When monoclinic BiO4Y (P21/c) (temperature: 600 K) is calculated with r2SCAN meta-GGA, the median mean free path (MFP) of heat-conducting phonons is 8.4 nm, the median group speed of heat-conducting phonon modes is 2.6 km/s and the median lifetime of heat-carrying phonons is 2.8 ps.
We ran r2SCAN meta-GGA on orthorhombic CrO6Pd3 (Cmmm) and found that its Drude plasma energy ħΩ_p is 0.37 eV, its square root of the mean-square Fermi velocity is 1.09 ×10⁵ m/s, its ρ0 × λ is 437 ×10⁻¹⁶ Ω m², its lowest plasma frequency ωp is 0.29 eV, its ωp,max is 0.46 eV and its ρλ along the most favorable axis is 274 ×10⁻¹⁶ Ω m².
We ran r2SCAN with HSE06 band edges on Ba_K in rhombohedral KO2Tl (R-3m) (defect formation energy minimized over growth conditions) (remark: further charges may be stable) and found that its formation energy at the VBM for charge state +1 is -1.50 eV.
We ran r2SCAN+rVV10 and r2SCAN on cubic cesium tin tribromide and found that its mean longitudinal optical phonon energy is 20 meV.
We ran PET-OMat-S (machine-learned potential) on orthorhombic CoIrSi2 (Pmn21) and found that its minimum optical phonon frequency ω_min at the Γ point (imaginary modes negative) is 108.3 cm^-1.
We ran r2SCAN+U+rVV10 on rhombohedral Br6CrKTl2 (R-3) and found that its energy separation between the spin-up and spin-down valence band maxima is 0.23 eV and its absolute difference between majority- and minority-spin CBM energies is 1.49 eV.
We ran r2SCAN+rVV10 on triclinic BaCl6Te4 (P-1) and found that its enthalpy of formation is -1.09 eV/atom.
When rhombohedral AgCl6LaLi2 (R3) is calculated with r2SCAN meta-GGA, the distance to the convex hull is 59 meV per atom, the cohesive energy is 3.79 eV/atom and the volumetric mass density is 3.34 g/cm3.
We ran HSE06 hybrid DFT on Nb5RuGe2 (P-4m2) and found that its computed energy gap is 0.00 eV.
We ran r2SCAN with HSE06 band edges on Cu on Mg's site in MgSO4 (Cmcm) (in the growth that favours it most) and found that its formation energy at the VBM for charge state -1 is 4.32 eV.
When rhombohedral Fe4Ir (R-3m) is calculated with r2SCAN+rVV10, the ratio of the second-largest to the largest principal plasma energy is 0.98, the solar absorptance of a flat surface is 38 %, the daylight transmittance at a film thickness of 10 nm is 23 %, the plasmonic figure of merit −ε′/ε″ at 633 nm is 0.24, the optical reflectivity at a wavelength of 633 nm is 60 % and the reflectance difference between polarizations at 633 nm is 0 points.
We ran r2SCAN meta-GGA on monoclinic PS5TlV (C2/m) and found that its dNN(P–S) is 1.98 Å, its dNN(V–S) is 2.23 Å and its dNN(Tl–S) is 3.19 Å.
We ran r2SCAN+U on monoclinic FeMgO12P4 (C2/c) and found that its atomic volume is 12.0 Å3/atom.
When monoclinic C14H12F2MgO6 (P21/c) is calculated with r2SCAN+rVV10, the band gap pressure coefficient is 20.9 meV/GPa, the computed volumetric deformation potential of the energy gap is -0.32 eV, the computed V(∂Eg^dir/∂V) is -0.57 eV and the modulus of hydrostatic compression is 15.4 GPa.
When orthorhombic Co3P2Pr (Pmmn) is calculated with r2SCAN meta-GGA, the atomic volume is 13.9 Å3/atom.
We ran r2SCAN meta-GGA on Ca3Pt9GeB2 (P-3m1) and found that its magnitude of the B quadrupole coupling constant is 0.256 MHz and its maximum boron nuclear quadrupole resonance (NQR) frequency is 0.128 MHz.
We ran r2SCAN meta-GGA on rhombohedral In12MgSn6 (R-3) and found that its Drude plasma energy ħΩ_p is 4.70 eV, its square root of the mean-square Fermi velocity is 7.02 ×10⁵ m/s, its ρ0 × λ is 17.1 ×10⁻¹⁶ Ω m², its lowest plasma frequency ωp is 4.58 eV, its ωp,max is 4.92 eV and its ρλ along the most favorable axis is 16.4 ×10⁻¹⁶ Ω m².
We ran r2SCAN meta-GGA on tetragonal BCl4Na (I-42m) and found that its average Na Bader charge is 0.91 e, its average B Bader charge is 2.04 e and its average Cl Bader charge is -0.74 e.
We ran HSE06 hybrid DFT on CH3OSCl (P21/c) and found that its computed energy gap is 3.33 eV.
We ran r2SCAN meta-GGA on tetragonal gadolinium nickel borocarbide (I4/mmm) and found that its reflectivity (450 nm) is 49 %, its reflectivity (550 nm) is 50 %, its reflectivity (633 nm) is 51 % and its reflectivity (650 nm) is 51 %.
When P63/mmc Ti2GaC(0001) on Pnma MoO3(100) is calculated with r2SCAN+rVV10 (remark: this method failed a lab check: work of separation), the work per unit area to separate the interface into two free surfaces is 4.97 J/m2.
We ran DFT (PBEsol) on rhombohedral Au3Sc4Tl (R-3m) (under 3 GPa) and found that its minimum optical phonon frequency ω_min at the Γ point (imaginary modes negative) is 29.87 cm^-1.
When La2Mg4PtAu (Amm2) is calculated with r2SCAN meta-GGA, the atomic volume is 24.1 Å3/atom.
When tetragonal As4Ir3RhSr2 (P-4m2) is calculated with r2SCAN meta-GGA, the EFG Vzz (Sr) is -0.61 ×10²¹ V/m², the Sr quadrupolar asymmetry parameter ηQ is 0.48, the magnitude of the Sr quadrupole coupling constant is 4.53 MHz, the maximum strontium nuclear quadrupole resonance (NQR) frequency is 0.741 MHz and the Rh quadrupolar asymmetry parameter ηQ is 0.00.